First-principles data

| Formula | Space group | Case | Method | Remark | Result |
|---|---|---|---|---|---|
| Pnma Ni2Si(001) on C2/c SnNb2O6(100) | - | - | r²SCAN+rVV10 with HSE06 band edges | this method failed a lab check: a barrier's change between two metals on one substrate | electron barrier 0.914 eV; hole barrier 1.57 eV |
| monoclinic CaRu2S4O2 | C2, monoclinic | - | MACE-MPA-0 (machine-learned potential) | - | highest zone-centre vibration of the computed cell 469.6 cm⁻¹ |
| Bi3Al5S12 | Ia-3d | at 300 K | DFT (r2SCAN) | - | median free path (heat carriers) 2.2 nm; median speed (heat carriers) 1.5 km/s; median lifetime (heat carriers) 2.0 ps |
| monoclinic SbScSeSTe | Cm, monoclinic | - | AK13 | - | calculated band gap 1.19 eV |
| monoclinic RaMn(PO4)2 | C2/m, monoclinic | - | r²SCAN+U | - | energy above hull 0.0 meV/atom; density 4.83 g/cm³; formation energy with spin-orbit coupling -2.611 eV/atom |
| monoclinic Cu3(SeO3)2Cl2 | C2/m, monoclinic | - | r²SCAN+rVV10 | - | electron mass within layers 1.2 m_e; electron density of states mass 2.7 m_e; effective density of conduction states at 300 K 1.1e+20 per cm³; distance to the next conduction band of its spin 0.02 eV; hole mass 4.2 m_e; hole mass within layers 5.1 m_e |
| rhombohedral Sc4AuAg2In | R-3m, rhombohedral | - | hybrid DFT (HSE06) | - | elastic constant C33 173.7 GPa; elastic constant C44 34.59 GPa; Poisson's ratio (Hill average) 0.307; longitudinal speed of sound in a polycrystal 4.442 km/s; transverse speed of sound in a polycrystal 2.343 km/s; elastic Debye temperature 284.6 K |
| hexagonal SrNb6Sn6 | P6/mmm, hexagonal | - | DFT (r2SCAN) | - | unscreened plasma energy of free electrons 2.67 eV; least unscreened plasma energy over polarisations 1.85 eV; lowest plasmon 16.62 eV; sunlight absorbed by an opaque piece 46 %; daylight through a 10 nm film 27 %; width of hyperbolic range 0.00 eV |
| orthorhombic InGa4 | Imma, orthorhombic | - | Meep, on r²SCAN | - | wire-grid extinction ratio at 193 nm 1.3 dB; wire-grid transmittance at 193 nm 31 % |
| Y4IrO3 | Cmmm | - | optB88-vdW | doubtful: it includes the strain energy of another functional's geometry | formation energy -2.42 eV per atom |
| hafnium disulfide/germanium selenide vdW heterojunction | - | - | r²SCAN+rVV10 with HSE06 band edges | unreliable, as it has next to no gap | electron barrier from the lower sheet into the upper -1.461 eV |
| monoclinic TiSn6F16 | C2/c, monoclinic | - | r²SCAN+rVV10 | - | formation energy -2.73 eV per atom |
| rhombohedral BaZn(CO3)2 | R-3, rhombohedral | electrons in the conduction band | r²SCAN+SOC | - | Seebeck coefficient at 600 K (doping 1e+18 per cm³) -562 μV/K; Seebeck coefficient at 600 K (doping 1e+19 per cm³) -365 μV/K; Seebeck coefficient at 600 K (doping 1e+20 per cm³) -179 μV/K; Seebeck coefficient at 600 K (doping 1e+21 per cm³) -54 μV/K |
| Na2Hg(CO3)2 | R-3 | - | DFT (r2SCAN) | - | formation energy -1.48 eV per atom |
| LaMg4Ge2 | P42/mnm | - | DFT (r2SCAN) | - | resistivity times mean free path along worst axis 28.7 ×10⁻¹⁶ Ω m² |
| LuNiSb(110) deposited on yttrium scandate (100) | - | - | r²SCAN+rVV10 | - | work of separation 1.40 J/m²; shortest distance across 2.01 Å; interface dipole 0.69 eV |
| orthorhombic Ti3O3N2 | Cmcm, orthorhombic | Al_Ti center | r²SCAN, against HSE06's band edges | - | defect's donor level, below the conduction-band bottom 1.79 eV; defect's deepest level, from the nearer band edge 0.94 eV; defect's acceptor level, above the valence-band top 0.94 eV; defect's classical barrier to capture 0.81 eV; peak energy of the acceptor's emission 1.55 eV |
| tetragonal RhAl2Cu2 | P4/n, tetragonal | 2:2 superlattice | DFT (r2SCAN) | - | density 7.172 g/cm³; mean distance to the nearest neighbour 2.474 Å; lattice constant a 6.054 Å; lattice constant c 7.175 Å; mean distance from Cu to its 12 nearest neighbours 2.639 Å; mean distance from Al to its 12 nearest neighbours 2.687 Å |
| monoclinic wolframite-type copper(II) tungstate | - | at T = 600 K | DFT (r2SCAN) | - | frequency below which heat is carried in 100 nm grains (50%) 83 cm-1; frequency below which heat is carried in 100 nm grains (90%) 441 cm-1 |
| monoclinic ZrTi4Co | C2/m, monoclinic | - | DFT (r2SCAN) | - | electrons per atom (filled shells, Zr 4d) 3.3; band centre from the Fermi level (filled shells, Zr 4d) -1.79 eV; electrons per atom (filled shells, Ti 3d) 2.9; band centre from the Fermi level (filled shells, Ti 3d) -1.38 eV; electrons per atom (filled shells, Co 3d) 7.8; band centre from the Fermi level (filled shells, Co 3d) -2.36 eV |
| orthorhombic NaCu2NbS4 | Ama2, orthorhombic | holes | r²SCAN+SOC | - | Seebeck coefficient at 600 K (doping 1e+18 per cm³) 758 μV/K; Seebeck coefficient at 600 K (doping 1e+19 per cm³) 559 μV/K; Seebeck coefficient at 600 K (doping 1e+20 per cm³) 362 μV/K; Seebeck coefficient at 600 K (doping 1e+21 per cm³) 168 μV/K |
| tetragonal HfTi5Mn4 | P4/mmm, tetragonal | - | DFT (r2SCAN) | - | mean Bader basin volume (Hf) 22.6 Å³; mean Bader basin volume (Ti) 11.3 Å³; mean Bader basin volume (Mn) 17.6 Å³ |
| tetragonal Ni3Ga | I4/mmm, tetragonal | - | DFT (r2SCAN) | - | volume 11.1 Å³ per atom |
| orthorhombic TiRuPtCu | Pmmm, orthorhombic | - | DFT (PBEsol) | - | Poisson's ratio (Hill average) 0.316; longitudinal speed of sound in a polycrystal 5.432 km/s; transverse speed of sound in a polycrystal 2.816 km/s; elastic Debye temperature 393.5 K |